DFT results

Within r2SCAN meta-GGA, Ce2ScB6C3 [P6/mmm, No. 191] is found to have a unit cell volume of 132.1 Å³ and a number of formula units Z of 1.

Within GGA-PBEsol, LaYAl2O6 [Imm2, No. 44] is found to have a unit cell volume of 209.4 Å³, a number of formula units Z of 2 and a volume per atom of 10.47 Å³.

Pb3Ge10Te10S3 [R3] was studied in r2SCAN+rVV10, where its unit cell volume (hexagonal axes, 78 atoms) equals 2156 Å³.

Within r2SCAN meta-GGA, Au5SnAs2 [Immm, No. 71] is found to have a unit cell volume (Z = 2) of 319.7 Å³.

Pb2SnTiO6 [P4/mmm, No. 123] was studied in DFT-LDA, where its unit cell volume (Z = 1) equals 125.0 Å³.

Ta4SiC2As [P-6m2, No. 187] was studied in r2SCAN+SOC, where its unit cell volume (8 atoms) equals 111.6 Å³.

Within PET-OMat-S (machine-learned potential), CuFeMnO4 [Imma, No. 74] (remark: doubtful: it relaxed to a cell whose proportions differ from the given one's by over 8%) is found to have a unit cell volume (Z = 4) of 305.4 Å³.

Ca2Pt4AgSb3 [P-4m2, No. 115] was studied in r2SCAN meta-GGA, where its unit cell volume (Z = 1) equals 219.4 Å³.